## CdInSbTe in Pmn2_1
HSE06+D3 results
cell volume V: 267.5 Å³
number of atoms in the cell: 8